hexagonal MgO (magnesium monoxide) (P6_3mc), evaluated at temperature T = 300 K; DFT-r2SCAN; median free path (heat carriers): 58 nm; median speed (heat carriers): 4.7 km/s; median lifetime (heat carriers): 11 ps
orthorhombic CaGaO4B (Ccc2), evaluated at temperature T = 600 K; DFT-r2SCAN; median free path (heat carriers): 15 nm; median speed (heat carriers): 2.9 km/s; median lifetime (heat carriers): 4.7 ps
orthorhombic Ga5P3Te2S (Pmm2), evaluated at temperature T = 300 K; DFT-r2SCAN; median free path (heat carriers): 140 nm; median speed (heat carriers): 2.2 km/s; median lifetime (heat carriers): 58 ps
orthorhombic Cu2CaO3 (Pmmn), evaluated at temperature T = 600 K; DFT-r2SCAN; median free path (heat carriers): 6.9 nm; median speed (heat carriers): 2.8 km/s; median lifetime (heat carriers): 2.6 ps
monoclinic CoTeSe2 (P2_1/m), evaluated at temperature T = 300 K; r2SCAN+rVV10; median free path (heat carriers): 5.6 nm; median speed (heat carriers): 1.7 km/s; median lifetime (heat carriers): 3.4 ps
orthorhombic LaPS (Pnma), evaluated at temperature T = 300 K; DFT-r2SCAN; median free path (heat carriers): 37 nm; median speed (heat carriers): 2.6 km/s; median lifetime (heat carriers): 14 ps
cubic Co4Cu3LaO12 (Im-3), evaluated at temperature T = 300 K; r2SCAN+U; median free path (heat carriers): 130 nm; median speed (heat carriers): 4.0 km/s; median lifetime (heat carriers): 30 ps
orthorhombic AlF3 (aluminium trifluoride) (Cmcm), evaluated at temperature T = 300 K; DFT-r2SCAN; median free path (heat carriers): 9.7 nm; median speed (heat carriers): 3.3 km/s; median lifetime (heat carriers): 3.7 ps